Calculated properties

crystal, space group, method, lowest optical phonon at the zone centre (negative if imaginary) [cm⁻¹]
cubic iridium gallium germanide IrGaGe, F-43m, SevenNet-l3i5 (machine-learned potential), 139.6
In2S3, R-3c, hybrid DFT (HSE06), 64.06